As measured, AlP (cubic, F-43m) has a smallest direct gap of 3.6 eV (4.2 K, at Γ point). As measured, AlP (phase not stated) has a band gap of 2.45 eV (approximate). wurtzite aluminum phosphide [P6$_{3}$mc] was studied in HSE06, where its calculated smallest direct gap equals 3.22 eV and its bandgap calculated with spin–orbit coupling (SOC) equals 2.65 eV.